Crystal; Space group; Theory; Bulk-to-shear modulus ratio; Longitudinal acoustic velocity [km s⁻¹]; Sound velocity vT (shear mode) [km s⁻¹]; Mean acoustic wave velocity [km s⁻¹]; Debye characteristic temperature [K]; Minimum phonon thermal conductivity [W/(m·K)]
Y2H4S; R-3m; r²SCAN; 1.39; 6.47; 3.92; 4.33; 565; 1.5
Li2SnS3; C2/c; r²SCAN; 1.38; 5.09; 3.09; 3.42; 386; 0.91